We ran PET-OMat-S (machine-learned potential) on LuNbSe<sub>4</sub> (C2/c) and found that its unit cell volume (24 atoms) is 585.6 Å³ and its volume per atom is 24.40 Å³.
When CdHgSSe (P3m1) is calculated with GGA-PBE, the unit cell volume is 227.4 Å³ and the number of formula units Z is 2.